Computed values

Y₅Pb₃ [P6₃/mcm] was studied in vdW-DF-cx, where its average volume per atom equals 28 Å³/atom.
MnInAlS4 [Imma] was studied in DFT (r2SCAN), where its average volume per atom equals 20 Å³/atom.